Calculated properties

Crystal	Symmetry	Method	Remark	Result
CuPd2CoGe2	C2/m, monoclinic	r2SCAN	-	maximum local magnetic moment 1.55 μ_B; magnetisation μ0M 0.00 T; absolute spin polarisation at the Fermi level 0.00 %; energy by which FM order is favored over the best competing order -27 meV per magnetic atom
Sc3MnC3	Cmcm	r2SCAN	-	maximum local magnetic moment 1.09 μ_B; magnetisation μ0M 0.00 T; absolute spin polarisation at the Fermi level 0.00 %; energy by which FM order is favored over the best competing order -40 meV per magnetic atom
MnHf2MoN2	Pmma	r2SCAN	-	maximum local magnetic moment 2.64 μ_B; magnetisation μ0M 0.00 T; absolute spin polarisation at the Fermi level 0.00 %; energy by which FM order is favored over the best competing order -103 meV per magnetic atom
CoCaH3	Pm-3m, cubic	r2SCAN	-	maximum local magnetic moment 1.40 μ_B; magnetisation μ0M 0.00 T; energy by which FM order is favored over the best competing order -329 meV per magnetic atom
InCmO3	R3c, rhombohedral	r2SCAN	-	maximum local magnetic moment 6.37 μ_B; magnetisation μ0M 0.00 T; energy by which FM order is favored over the best competing order -5 meV per magnetic atom
Fe4HoB	P6/mmm, hexagonal	r2SCAN+rVV10	4f moments left out	maximum local magnetic moment 2.77 μ_B; magnetisation μ0M 1.27 T; absolute spin polarisation at the Fermi level 11 %; energy by which FM order is favored over the best competing order 28 meV per magnetic atom
double perovskite CrFeBi2O6	-	r2SCAN+U	-	maximum local magnetic moment 3.93 μ_B; magnetisation μ0M 0.19 T; energy by which FM order is favored over the best competing order -29 meV per magnetic atom
GeV2O5	C2/c, monoclinic	r2SCAN	-	maximum local magnetic moment 1.47 μ_B; magnetisation μ0M 0.58 T; energy by which FM order is favored over the best competing order 2 meV per magnetic atom